Calculations on Au4PdSn3 (space group Pmm2, No. 25) with PBEsol yield a lowest optical phonon at the zone centre (negative if imaginary) of 22.24 cm⁻¹.
Calculations on the Cd vacancy in Ag2CdSnSe3S (space group Cm, No. 8) with r2SCAN+rVV10 with HSE06 band edges yield a transition level above valence band (0/-2) of 0.34 eV and a transition level below conduction band (0/-2) of 0.48 eV.
Calculations on Co on the Si site in Ba5Si2N6 (space group P2_12_12_1, No. 19) (Wyckoff 4a, (x, y, z) = (0.19, 0.63, 0.81), μi fixed by the compound's decomposition products) with r2SCAN with HSE06 band edges (remark: further charges may be stable) yield a formation energy with Fermi level at valence band top (charge -3) of 8.10 eV.
With r2SCAN+rVV10, we obtain for W2MoTe2S4 (space group P3m1) (remark: has imaginary modes; may be too low, without LO-TO splitting) a highest phonon frequency of 423 cm-1.
With r2SCAN, we obtain for Sr3MgPdO6 (space group R-3c, No. 167) an electronic permittivity of 4.38, an ionic permittivity of 7.68, a refractive index of 2.09, a birefringence of 0.072, a reflectance below the gap of 0.125 and an electronic polarisability of 18.7 Å³ per formula unit.
Calculations on HfZr2S3Te3 (space group Cm) with HSE06+D3(BJ) yield a density of states within about 0.2 eV of the Fermi level of 0.125 states/eV per atom.
Calculations on Ag5BrCl5 (space group C2/m, No. 12) with r2SCAN yield a nearest neighbours (Ag–Cl) of 2.57 Å and a nearest neighbours (Ag–Br) of 2.70 Å.
With PBEsol, we obtain for ScAgSn (space group P6_3mc, No. 186) (remark: doubtful) a Drude plasma energy (along c) of 1.474 eV.